Simulation summary

We ran the Boltzmann equation for a metal (on r2SCAN's electron-phonon coupling, with PBEsol's spin-orbit correction) on Sc2HfN3 (P-3m1) and found that its electron MFP at 300 K (r²SCAN, incl. SOC correction if any) is 11.7 nm, its r2SCAN electron-phonon resistivity at 300 K, SOC-corrected where applicable is 13.26 μΩ·cm, its r2SCAN resistivity of a square wire of width 8 nm at 300 K, including any spin-orbit correction is 28.8 μΩ·cm, its Drude momentum relaxation time of electrons at 300 K in r2SCAN, with any spin-orbit coupling correction included is 12.9 fs, its electrical resistivity anisotropy ratio (max/min) is 1.38 and its phonon-limited electrical resistivity at 300 K in the lowest-resistivity direction is 12.04 μΩ·cm.

When YLu5Al2O2 (I4/mmm) is calculated with MACE-MPA-0 (machine-learned potential), the K0 is 82 GPa.

We ran DFT (r2SCAN) on MgNi2Al2 (P4/mbm) and found that its dip position in the reflection spectrum is 740 nm and its minimum reflectance of the dip is 54 %.

We ran hybrid DFT (HSE06) on Ni2AuGa (P4/mmm) and found that its DOS near EF (about ±0.2 eV) is 0.175 states/eV per atom and its ⟨vF⟩ is 4.615 10⁵ m/s.

We ran DFT (r2SCAN) on Mo2GaC (C2/m) and found that its K0 is 201 GPa.

We ran DFT (r2SCAN) on Lu6Si4O17 (P2/c) and found that its high-frequency dielectric constant is 3.25, its ionic contribution to the dielectric constant is 6.48, its refractive index n is 1.80, its birefringence δ is 0.029, its reflectance in the transparent region below the gap is 0.082 and its electronic polarizability volume is 35.1 Å³ per formula unit.

We ran r2SCAN+rVV10 on an I4/mmm Ca2ZnN2(110)/P63mc AlN(10-10) stack and found that its separation work is 1.36 J m-2, its shortest nearest-neighbor distance across the interface is 2.12 angstrom and its interface dipole is -2.29 eV.

We ran HSE06 + SOC on electrons in Cd3BeSe4 (P-43m) and found that its maximum PF/τ at 300 K is 1.5 ×10¹⁰ W/(m K² s), its maximum PF/τ at 600 K is 4.2 ×10¹⁰ W/(m K² s) and its maximum PF/τ at 900 K is 7.6 ×10¹⁰ W/(m K² s).

When ErV6Sn6 (P6/mmm) is calculated with DFT (r2SCAN), the Re(ε) at 633 nm is 2.7 and the ε2 at 633 nm is 16.

We ran DFT (r2SCAN) on ordered TiGe0.25Si1.75 (I212121) and found that its calculated band gap is 0.00 eV.

We ran r2SCAN+rVV10 on Rb3Ca2PaSe6 (C2/m) and found that its energy above the convex hull is 0.0 meV atom⁻¹, its cohesive energy is 4.36 eV/atom, its density is 4.66 g/cc and its spin-orbit-corrected formation energy per atom is -1.870 eV/atom.

When LaTi2O5 (Pmmn) is calculated with r2SCAN+U, the density is 4.84 g/cc.

We ran r2SCAN+rVV10 on K2AgPSe4 (Fddd) and found that its ⟨q_Bader⟩(K) is 0.82 e, its ⟨q_Bader⟩(Ag) is 0.29 e, its ⟨q_Bader⟩(P) is 0.50 e and its ⟨q_Bader⟩(Se) is -0.61 e.

When CsAg5Cl8 (P-1) is calculated with r2SCAN+rVV10, the dNN(Ag–Cl) is 2.50 angstrom and the dNN(Cs–Cl) is 3.53 angstrom.

When Li2CdSiSe4 (I-4) is calculated with DFT (r2SCAN), the low-frequency dielectric constant is 7.9.

We ran G0W0@r2SCAN, with the vacuum from r2SCAN on the (110) surface of Y3AlO6 (Cmc21) and found that its G0W0 ionization potential of the most stable surface is 6.79 eV and its EA (G0W0, most stable surface) is 0.05 eV.